Task: estimate the r2SCAN+D3(BJ)-ATM+SOC result for Rb2ScInI2Br4 in P-1.
Answer: energy of mixing from Rb2ScInI6 and Rb2ScInBr6 in the R-3 structure -6.683 meV/atom